| crystal | symmetry | system | method | remark | result | observed |
|---|---|---|---|---|---|---|
| Fm-3m Co(100) on Pa-3 FeS2(100) | - | - | r2SCAN+rVV10 | - | shortest distance across 2.20 Å; interface dipole 0.01 eV | - |
| Na$_3$Cd$_2$IrO$_6$ | #12 | - | DFT (r2SCAN) | - | plasma frequency 0.48 eV; rms Fermi velocity 1.59 ×10⁵ m/s; resistivity times mean free path 372 ×10⁻¹⁶ Ω m²; lowest plasma frequency 0.02 eV; highest plasma frequency 0.75 eV; resistivity times mean free path along best axis 163 ×10⁻¹⁶ Ω m² | - |
| InAlO$_3$ | #194 | - | r2SCAN with independent particles and HSE06's gap | - | Abbe number 45.0; spread of the onset of absorption between polarisations 0.69 eV; electronic permittivity by independent particles 3.40; limiting solar efficiency of a film 500 nm thick 0.0 %; absorption coefficient at 589 nm 0.00 per μm | - |
| MgSnF$_6$ (magnesium hexafluorostannate) | #225 | - | DFT (r2SCAN) | - | elastic constant (C11) 202 GPa; elastic constant (C12) 22.3 GPa; elastic constant (C44) 22.7 GPa | - |
| Zn$_2$V$_3$O$_8$ | #186 | - | hybrid DFT (HSE06) | - | volume 10.6 Å³ per atom | - |
| ScAl$_3$Se$_4$Te$_2$ | #5 | - | DFT (r2SCAN) | - | mean electron effective mass 0.36 electron masses | - |
| Fm$\bar{3}$m Cu(100) on top of Pnma Ca$_2$Sn(001) | - | - | r2SCAN+rVV10 | - | shortest distance across 2.73 Å; interface dipole 1.74 eV | - |
| CsAlO2 | Fd-3m | at 300 K | DFT (r2SCAN) | - | lattice thermal conductivity 4.9 W/(m K); isotopically pure lattice thermal conductivity 4.9 W/(m K); lattice thermal conductivity in 100 nm grains 4.7 W/(m K); lattice thermal diffusivity 2.6 mm²/s; isochoric heat capacity 1.89 MJ/(m³ K) | - |
| KSbI$_4$ | #12 | - | r2SCAN+rVV10 | - | elastic constant (C11) 18.9 GPa; elastic constant (C12) 8.2 GPa; elastic constant (C13) 8.0 GPa; elastic constant (C22) 26.3 GPa; elastic constant (C23) 6.6 GPa; elastic constant (C33) 22.0 GPa | - |
| Ba$_2$Pt$_4$InSn | #164 | $\mathrm{V_{Pt}}^{0}$ (next to 3 In and 3 Pt), 32-atom cell | DFT (PBEsol) | - | density of states within about 0.4 eV of the Fermi level 0.458 states/eV per atom | - |
| Y$_5$Pb$_2$O$_{12}$ | #12 | - | DFT (PBEsol) | - | bulk modulus 139 GPa | - |
| Ra$_2$NBr | #166 | - | r2SCAN+rVV10 | - | nearest neighbours (Ra–N) 2.87 Å; nearest neighbours (Ra–Br) 3.54 Å | - |
| Ag8BrCl | P4/nmm | - | rev-vdW-DF2 | - | density 8.08 g/cm³; energy above competing phases 33 meV/atom; states at Fermi level 0.26 per eV per atom | - |
| BiCuZrS$_4$ | #74 | positive charge carriers (holes) | HSE06+SOC | - | Seebeck coefficient at 300 K (doping 1e+18 per cm³) 482 μV/K; Seebeck coefficient at 300 K (doping 1e+19 per cm³) 293 μV/K; Seebeck coefficient at 300 K (doping 1e+20 per cm³) 135 μV/K; Seebeck coefficient at 300 K (doping 1e+21 per cm³) 45 μV/K | - |
| Bi8Se9 | R-3m | dilute F solute on Se's site | r2SCAN+rVV10 | - | heat of solution at saturation 1.25 eV; change of volume -12.5 Å³ per solute atom | - |
| LaAg$_5$Te$_4$ | #71 | - | r2SCAN+rVV10 | has imaginary modes; without LO-TO splitting | highest zone-center phonon frequency 143 cm⁻¹ | - |
| Sr$_2$In$_2$O$_5$ | #12 | - | DFT (r2SCAN) | - | bulk over shear modulus 2.46; longitudinal sound speed 5.66 km/s; transverse sound speed 2.91 km/s; mean sound speed 3.26 km/s; Debye temperature 395 K; minimum lattice thermal conductivity 1.1 W/(m K) | - |
| ordered Mg$_{0.2}$Hg$_{0.4}$Zn$_{0.4}$S | #160 | - | vdW-DF | - | formation energy -0.85 eV per atom | - |
| Ba4Po3O10 | I4/mmm | - | hybrid DFT (HSE06) | - | computed least direct gap 0.27 eV; computed band gap with spin-orbit coupling 0.00 eV | - |
| ordered Mg$_{0.5}$Cd$_{0.5}$S$_{0.25}$Te$_{0.75}$ | #8 | -2.4% biaxial strain in the (001) plane | DFT (r2SCAN) | without LO-TO splitting | highest zone-center phonon frequency 298 cm⁻¹ | - |
| Fr$_3$AuSi$_4$ | #59 | - | DFT (r2SCAN) | - | mean Bader charge (Fr) 0.74 e; mean Bader charge (Au) -0.96 e; mean Bader charge (Si) -0.31 e | - |
| GdCo3Ga2 | P6/mmm | - | r2SCAN+DMFT at 600 K with a fixed double counting | with mostly assumed scattering | paramagnet's electronic thermal conductivity at 600 K by DMFT 22.1 W/(m K) | - |
| C$_8$H$_{11}$N$_5$O$_3$ | #2 | - | DFT (r2SCAN) | - | r2SCAN gap without the coupling 3.43 eV | - |
| Zr$_3$Pd$_4$Sb$_2$As$_2$ | #121 | on the lattice of Zr3Ni4Sb2As2 | DFT (r2SCAN) | - | density of states within about 0.4 eV of the Fermi level 0.328 states/eV per atom | - |
| Dy$_2$S$_3$ (dysprosium(III) sulfide) | #62 | - | DFT (r2SCAN) | 4f levels left out | computed band gap 1.06 eV | band gap = 1.77 eV (orthorhombic) |
| CsCmTe2 | R-3m | - | r2SCAN+rVV10 | - | electron density of states mass 0.88 m_e; effective density of conduction states at 300 K 2.1e+19 per cm³; distance to the next conduction band of its spin 0.24 eV; hole mass 0.66 m_e; hole density of states mass 1.0 m_e; effective density of valence states at 300 K 2.6e+19 per cm³ | - |
| Al$_4$N$_3$P | #215 | - | DFT (PBEsol) | - | Vickers hardness (empirical estimate) 12.47 GPa; longitudinal speed of sound in a polycrystal 9.449 km/s; transverse speed of sound in a polycrystal 5.268 km/s; elastic Debye temperature 750.0 K | - |
| Ca$_2$SnTe$_3$ | #71 | - | DFT (LDA) | - | formation energy -1.24 eV per atom | - |
| YSc2Zn2 | P4/mbm | - | DFT (r2SCAN) | - | interband ε2 (0.5 eV) 112; interband ε2 (0.75 eV) 63; interband ε2 (1 eV) 44; interband ε2 (1.25 eV) 24; interband ε2 (1.5 eV) 17; interband ε2 (2 eV) 9.6 | - |
| Ta2Nb4Si5 | Ibam | - | DFT (r2SCAN) | - | resistivity times mean free path along worst axis 39.0 ×10⁻¹⁶ Ω m² | - |
| Li2Mg2NiPtIn2 | P-4m2 | - | DFT (r2SCAN) | - | volume 16.2 Å³ per atom | - |
| Pt$_7$Ag | #225 | - | DFT (r2SCAN) | metallic, and in good metals electrons carry most of the heat | electronic thermal conductivity by Wiedemann Franz at 300 K 63 W/(m K); bulk over shear modulus 3.51; longitudinal sound speed 4.17 km/s; transverse sound speed 1.89 km/s; mean sound speed 2.13 km/s; Debye temperature 255 K; minimum lattice thermal conductivity 0.71 W/(m K) | - |